Simulation summary

According to r2SCAN meta-GGA, orthorhombic CaRh2YZn in No. 44 has a reflection dip wavelength λ_dip of 440 nm and a minimum reflectance of the dip of 44 %. At the r2SCAN meta-GGA level, cubic Al3Co3Si4 in No. 229 shows a reflection dip wavelength λ_dip of 480 nm and a minimum reflectance of the dip of 38 %. At the r2SCAN meta-GGA level, hexagonal Cu2In3La3Pd in No. 189 shows a reflection dip wavelength λ_dip of 650 nm and a minimum reflectance of the dip of 54 %. At the r2SCAN+rVV10 level, orthorhombic BiGaSnSr2 in No. 59 shows a reflection dip wavelength λ_dip of 470 nm and a minimum reflectance of the dip of 36 %. According to r2SCAN meta-GGA, monoclinic Al2La3Sn4 in No. 12 has a reflection dip wavelength λ_dip of 460 nm and a minimum reflectance of the dip of 50 %. At the r2SCAN meta-GGA level, ScRu3Sn2 in P-3m1 shows a reflection dip wavelength λ_dip of 430 nm and a minimum reflectance of the dip of 43 %. At the r2SCAN meta-GGA level, cubic AuSiSr in No. 198 shows a reflection dip wavelength λ_dip of 570 nm and a minimum reflectance of the dip of 41 %. At the r2SCAN+rVV10 level, CsRb2HfBr8 in P2/m shows a reflection dip wavelength λ_dip of 590 nm and a minimum reflectance of the dip of 7 %. At the r2SCAN meta-GGA level, tetragonal Ir5TiY4 in No. 123 shows a reflection dip wavelength λ_dip of 420 nm and a minimum reflectance of the dip of 41 %. According to r2SCAN meta-GGA, cubic GaMgNiPd in No. 216 has a reflection dip wavelength λ_dip of 390 nm and a minimum reflectance of the dip of 35 %. At the r2SCAN meta-GGA level, orthorhombic PtRu3Y4 in No. 47 shows a reflection dip wavelength λ_dip of 420 nm and a minimum reflectance of the dip of 36 %. At the r2SCAN meta-GGA level, tetragonal AsGeNi2Sr in No. 107 shows a reflection dip wavelength λ_dip of 670 nm and a minimum reflectance of the dip of 47 %.